V₂SbO₆ (P4₂nm) by r2SCAN+U → effective mass of conduction electrons within the a–b plane 6.9 m_e, effective electron mass in the c direction 32 m_e
CaGe4O9 (C2), holes by r2SCAN with spin–orbit coupling (remark: The holes are so heavy that they may hop rather than move in bands, which the calculation assumes) → maximum S²σ/τ at 300 K 15 ×10¹⁰ W/(m K² s), maximum S²σ/τ at 600 K 15 ×10¹⁰ W/(m K² s), maximum S²σ/τ at 900 K 15 ×10¹⁰ W/(m K² s)